Simulation summary

Task: estimate the r2SCAN+rVV10 result for Mg₄HgSe₅ in R3m, rhombohedral.
Answer: mass per unit volume 4.32 g/cm³, signed distance to the hull of all other phases (positive above) 31 meV atom⁻¹ and crystal binding energy relative to isolated atoms 3.35 eV atom⁻¹

Task: estimate the PBEsol result for Ti5Nb3 in P4/mmm.
Answer: minimum optical phonon frequency ω_min at the Γ point (imaginary modes negative) 42.17 cm-1

Task: estimate the PET-OMat-S (machine-learned potential) result for RhAsS in Pmn21.
Answer: formation enthalpy -0.58 eV atom⁻¹

Task: estimate the r2SCAN result for V₆Ga₂N in P3̄m1, trigonal.
Answer: formation enthalpy -0.56 eV atom⁻¹

Q: What does HSE06 give for Ga₃AlN₄ in Pm, monoclinic?
A: The N_v*K* for holes (HSE06) is 1.4, the m_h* in the lightest direction (HSE06) is 0.96 m_e, the m_h* in the heaviest direction (HSE06) is 2.11 m_e, the minimum same-k energy spacing between the topmost valence band and the next near the valence band maximum in HSE06 is 0.00 eV, the assured HSE06 complexity factor for holes is 1.4 and the assured HSE06 hole DOS effective mass is 1.73 m_e.

Task: estimate the HSE06 result for W on Zr's site in ZrO2 in Pca21 (remark: further charges may be stable).
Answer: (-/3-) CTL above the VBM 4.95 eV, (-/3-) CTL below the CBM 0.55 eV, (3-/4-) CTL above the VBM 5.30 eV and (3-/4-) CTL below the CBM 0.20 eV

Task: estimate the r2SCAN+D3(BJ)-ATM result for HfTi5In2 in Cmmm.
Answer: average volume per atom 18.5 A^3/atom

Task: estimate the r2SCAN result for K3ScSb2O6 in P-3m1.
Answer: conduction-band density-of-states effective mass 1.2 m_e, conduction band effective density of states N_c at room temperature 3.4e+19 cm^-3, CB1–CB2 separation 0.93 eV, effective mass of holes 1.2 m_e, hole density-of-states effective mass 1.2 m_e and effective DOS N_v (T = 300 K) 3.2e+19 cm^-3

Q: What does r2SCAN give for Ir-193 Moessbauer spectrometry of La₆NiIr₂Pt in R3, rhombohedral?
A: The mean isomer shift δ with respect to metallic iridium is 3.46 mm/s.

Q: What does HSE06 give for As on La's site in amorphous La2O3 (mean over sites) (remark: this method missed its lab check; a learned potential made the glass; often inside a band)?
A: The vertical (Franck–Condon) 0 → +1 transition level above the VBM is -0.08 eV and the 0 → +1 charge transition level below the conduction band bottom, atoms fixed in the relaxed structure of charge state 0 is 4.79 eV.

Q: What does HSE06 give for CaTe2 in Pa-3?
A: The calculated E_g (direct) is 2.64 eV, the calculated E_g (with SOC) is 2.47 eV and the calculated spin-orbit-corrected direct band-gap energy is 2.47 eV.

Task: estimate the HSE06 result for SrBaTi₂N₄ in P4mm, tetragonal.
Answer: calculated band gap 1.81 eV